Computed values

formula  symmetry  system  method  result
tetragonal La$_8$Pt$_5$Au  I$\bar{4}$  -  r2SCAN  avg. Bader vol. (La) 23.4 Å³; avg. Bader vol. (Pt) 33.3 Å³; avg. Bader vol. (Au) 34.1 Å³
monoclinic Na$_3$Ca$_2$AuO$_6$  C2/m  -  r²SCAN shifted to the HSE06 gap  refractive index n (λ → ∞) 2.06; high-frequency dielectric constant 4.24; n(589 nm) 2.16; long-wavelength birefringence 0.078; birefringence at a wavelength of 589 nm 0.098; V$_d$ 13
orthorhombic tantalum(V) nitride  -  -  MPB, on r²SCAN with the gap of HSE06  shortest wavelength with anomalous dispersion in a waveguide 667 nm
tetragonal Sc$_5$Al$_3$C$_4$  P4/mbm  -  r2SCAN  plasma frequency ω$_p$ 2.21 eV; √⟨v_F²⟩ 3.16 ×10⁵ m/s; ρλ 36.0 ×10⁻¹⁶ Ω m²; plasma frequency along the direction where it is lowest 1.92 eV; Drude plasma energy (maximum over directions) 2.70 eV; figure of merit ρλ along the optimal transport axis 28.5 ×10⁻¹⁶ Ω m²
monoclinic PtN$_2$S$_2$  C2/m  hydrogen interstitial defect  r²SCAN+rVV10 with HSE06 band edges  E(0/+1) - E$_{VBM}$ 1.54 eV; E$_{CBM}$ - E(0/+1) 1.13 eV; E(-1/0) - E$_{VBM}$ 2.02 eV; E$_{CBM}$ - E(-1/0) 0.65 eV
tetragonal silicon disulfide  I$\bar{4}$2d  phosphorus-on-silicon substitution, under the most favorable growth conditions for the defect  r²SCAN with HSE06 band edges  formation energy (charge +1, Fermi level at VBM) -1.33 eV; formation energy (charge 0, Fermi level at VBM) 1.32 eV; formation energy (charge -1, Fermi level at VBM) 4.02 eV; formation energy (charge -2, Fermi level at VBM) 8.31 eV; formation energy (charge -3, Fermi level at VBM) 12.55 eV
monoclinic NaInS$_2$  C2  -  LDA  average electron effective mass 0.18 m_e
monoclinic Sc$_2$Pd$_3$Zn$_4$  C2/m  -  r2SCAN  R(450 nm) 49 %; R(550 nm) 52 %; R(633 nm) 57 %; R(650 nm) 58 %